Simulation summary

ScSi4B18C (space group C2/m), at 300 K / r²SCAN / 50% thermal conductivity accumulation frequency 115 cm-1 / 90% thermal conductivity accumulation frequency 343 cm-1